1. La$_2$InFeO$_6$ (space group No. 148): PBEsol+DMFT (remark: not the ground state) calculated bandgap 3.73 eV
2. TiLi$_2$ (space group No. 191), at the lattice parameters of TiAg$_2$: GGA-PBEsol DOS near E$_F$ (about ±0.2 eV) 0.954 states/eV per atom, avg. Fermi velocity v$_F$ 2.813 10⁵ m/s, directionally averaged bare plasma frequency 3.747 eV, intraband plasma frequency ω$_p$ (E ∥ ab) 3.276 eV, free-carrier plasma energy in the c direction 4.545 eV, ⟨ρλ⟩ (orientational average) 10.94 10⁻¹⁶ Ω m²
3. Sc6InS4 (space group Cmcm): r²SCAN imaginary part of the interband dielectric function at 0.5 eV 66, imaginary part of the interband dielectric function at 0.75 eV 41, imaginary part of the interband dielectric function at 1 eV 30, imaginary part of the interband dielectric function at 1.25 eV 23, imaginary part of the interband dielectric function at 1.5 eV 17, imaginary part of the interband dielectric function at 2 eV 11
4. glassy Ge$_{11}$Ga$_8$Se$_{81}$: r²SCAN+rVV10 (remark: a learned potential made the glass) harmonic phonon specific heat at 100 K 0.224 J/(g K), harmonic phonon specific heat at 150 K 0.266 J/(g K), harmonic phonon specific heat at 200 K 0.287 J/(g K), harmonic phonon specific heat at 250 K 0.299 J/(g K), harmonic phonon specific heat at room temperature 0.305 J/(g K), harmonic phonon specific heat at 400 K 0.312 J/(g K)